Q: What does SCAN+rVV10 give for InSeF (C2/m, No. 12)?
A: The cell volume is 252.6 Å³ and the number of formula units Z is 4.

Q: What does PBEsol give for YAl3N4 (Cm, No. 8)?
A: The unit cell volume (16 atoms) is 194.7 Å³ and the volume per atom is 12.17 Å³.

Task: estimate the SCAN+rVV10 result for SrAlLaIn (P4mm, No. 99).
Answer: conventional cell volume (4 atoms) 121.2 Å³

Q: What does r²SCAN+rVV10 give for NbCoAs2 (P63/mmc, No. 194)?
A: The volume of the conventional unit cell is 123.3 Å³, the number of formula units Z is 2 and the volume per atom is 15.41 Å³.